Calculated properties

## Na2OsO4 [P-62m]
PBE results
cell volume: 260.4 Å³
number of atoms in the cell: 21
volume per atom: 12.40 Å³

## Sc4AlN5 [Immm, #71]
LDA results
cell volume: 207.5 Å³
number of formula units Z: 2
volume per atom: 10.38 Å³

## AgAuS2 [C2/m, #12]
r2SCAN results
cell volume: 168.9 Å³
number of atoms in the cell: 8

## Ba3NiRu2Ir3As6 [F222, #22]
PBEsol results
cell volume: 1237 Å³
number of formula units Z: 4
volume per atom: 20.62 Å³